Simulation summary

Compound & Symmetry & System & Functional & Remark & Highest-frequency Γ mode without LO–TO splitting [cm-1] \\
\hline
CuAl3N2S2 & P-4m2 & - & r2SCAN meta-GGA & without LO-TO splitting & 676 \\
YSbO$_4$ & P2$_1$/c & - & MACE-MPA-0 (machine-learned potential) & without LO-TO splitting & 722 \\
CaTi$_4$O$_9$ & P4/n & - & r2SCAN meta-GGA & without LO-TO splitting & 952 \\
Bi(SeO3)Cl & Pnma & - & r2SCAN meta-GGA & without LO-TO splitting & 833 \\
Mg$_2$Zn$_2$SSe$_3$ & P3m1 & uniaxially strained by -2% along [11-20] & DFT (PBEsol) & without LO-TO splitting & 369 \\
TaRu$_2$Cu & Fm-3m & - & BEEF-vdW & without LO-TO splitting & 191 \\
InGa3NSb3 & P3m1 & - & PET-MAD-S 1.6 (machine-learned potential) & without LO-TO splitting & 611 \\
BeIn$_2$Se$_4$ & I-42m & - & r2SCAN+rVV10 & without LO-TO splitting & 480 \\
Hf$_2$Zn$_2$Sn & Cmmm & - & DFT (PBEsol) & without LO-TO splitting & 256 \\
LiSc$_4$Co$_2$ & R-3m & - & r2SCAN meta-GGA & doubtful: it relaxed to a cell whose proportions differ from the given one's by over 8%; without LO-TO splitting & 439 \\
L12 Ni$_3$Ge & - & -3% (111) biaxial strain & r2SCAN meta-GGA & without LO-TO splitting & 342 \\
GaOF & P4$_1$2$_1$2 & - & r2SCAN meta-GGA & without LO-TO splitting & 785 \\
TaFe$_2$Al & P4/mmm & cell parameters taken from VFe$_2$Al & r2SCAN meta-GGA & without LO-TO splitting & 455 \\
Hf$_2$NbRh$_6$Zn$_3$ & Immm & uniaxially strained by -0.75% along [010] & DFT (PBEsol) & without LO-TO splitting & 224 \\
Pb$_4$AsSbBr$_2$ & P2/m & - & DFT (PBEsol) & without LO-TO splitting & 145 \\
YCo$_4$Ga & F-43m & uniaxially strained by -3% along [001] & r2SCAN meta-GGA & without LO-TO splitting & 292 \\